Computed values

formula; symmetry; theory; result
CdSnS2; P4mm; rVV10; "conventional cell volume 102.6 Å³; number of atoms in the cell 4"
pyrite-type platinum diarsenide; -; PBEsol; "cell volume V 213.8 Å³; number of atoms in the cell 12"
Cu2Co3Ni3; R-3m; EAM (force field); "conventional cell volume (hexagonal axes) 274.3 Å³; number of formula units Z 3"
orthorhombic perovskite strontium zirconium oxide; Pnma; r2SCAN+rVV10; "unit-cell volume 275.4 Å³; number of formula units Z 4"
orthorhombic zinc metastannate (ZnSnO3); Pnma; MACE-MPA-0 (machine-learned potential); "unit cell volume 229.4 Å³; number of formula units Z 4"
trigonal Al1 B5 N6; P31m; PBEsol; cell volume V (Z = 1) 78.62 Å³
Bi2CuO2I3; P21/m; r2SCAN+rVV10; unit cell volume (Z = 2) 411.0 Å³
Pb4SO7; R3; r²SCAN; "cell volume V (hexagonal axes) 503.2 Å³; number of formula units Z 3"